{"compound": "Mn2SSe3", "space_group": "P-3m1", "method": "r²SCAN+rVV10", "net magnetic moment of the monolayer [μB per formula unit]": 6, "monolayer thickness between outermost atomic centers [angstrom]": 2.87, "monolayer strain on release from the crystal [%]": -0.9, "stacking period per layer in the parent crystal [angstrom]": 5.67, "closest atomic contact between neighboring layers [angstrom]": 3.47}
{"compound": "Te8Ti3V", "space_group": "R-3m", "method": "r²SCAN+rVV10", "net magnetic moment of the monolayer [μB per formula unit]": 1.81, "monolayer thickness between outermost atomic centers [angstrom]": 3.46, "stacking period per layer in the parent crystal [angstrom]": 6.93, "closest atomic contact between neighboring layers [angstrom]": 4.09}
{"compound": "chromium trichloride", "space_group": "C2/m", "method": "r²SCAN+U+rVV10", "net magnetic moment of the monolayer [μB per formula unit]": 3, "monolayer thickness between outermost atomic centers [angstrom]": 2.68, "monolayer strain on release from the crystal [%]": 0.0, "stacking period per layer in the parent crystal [angstrom]": 5.77, "closest atomic contact between neighboring layers [angstrom]": 3.62}
{"compound": "NiSe4V2", "space_group": "P-3m1", "method": "r²SCAN+rVV10", "net magnetic moment of the monolayer [μB per formula unit]": 2, "monolayer thickness between outermost atomic centers [angstrom]": 8.69, "monolayer strain on release from the crystal [%]": 0.0, "stacking period per layer in the parent crystal [angstrom]": 11.70, "closest atomic contact between neighboring layers [angstrom]": 3.67}